## YMgPdGa in #216
r2SCAN results
N_4d(EF) of Y in states/(eV·Y atom): 0.85
N_4d(EF) of Pd in states/(eV·Pd atom): 0.32
N_4s(EF) of Ga in states/(eV·Ga atom): 0.023
N_4p(EF) of Ga in states/(eV·Ga atom): 0.56

## La2MgNiO6 in R-3, at 600 K
r²SCAN+U results
lattice thermal conductivity: 1.8 W/m-K
phonon thermal conductivity of the isotopically pure crystal: 1.8 W/m-K
κph with boundary scattering for 100 nm grains: 1.7 W/m-K
lattice thermal diffusivity αL: 0.52 mm²/s
CV/V: 3.38 MJ/(m³ K)
Cv-weighted anharmonic phonon linewidth as % of frequency: 5.9

## Ba3Pt2Ga4 in #12
r2SCAN results
electron occupation of the 4p subshell per gallium atom: 2.5
barycentre of the filled part of the Ga 4p band referenced to the Fermi energy: -2.31 eV

## MgFeCrO4 in #91
r²SCAN+U shifted to the HSE06 gap results
threshold energy for direct absorption of 1 per micrometer: 3.24 eV
calculated onset energy in excess of the band gap Eg: 0.13 eV
threshold energy for direct absorption of 10 per micrometer: 3.72 eV
direct-transition absorption coefficient α(589 nm): 0.00 per μm
theoretical maximum power conversion efficiency of a 0.5 μm thick solar cell from direct absorption: 2.6 %